Computed values

Within hybrid DFT (HSE06), CuHf₂Ru [Fm3̄m] is found to have a unit cell volume (Z = 4) of 272.3 Å³ and a volume per atom of 17.02 Å³.
VW2C2 [R-3m] was studied in DFT (r2SCAN), where its volume of the conventional unit cell (hexagonal axes) equals 165.6 Å³ and its number of atoms in the cell equals 15.